DFT results

Calculations on tetragonal ordered Mg0.5Zn0.5Se [P-4m2, No. 115] with r²SCAN yield a bandgap at T = 300 K calculated with r²SCAN+rVV10 of 2.17 eV.